First-principles data

formula & symmetry & functional & remark & Drude plasma frequency for light polarized along c [eV] & product of resistivity and electron mean free path along the c direction [10⁻¹⁶ Ω m²] \\
\hline
BaCaAu2Ag2 & P-3m1, trigonal & r²SCAN & doubtful & 3.001 & 39.85 \\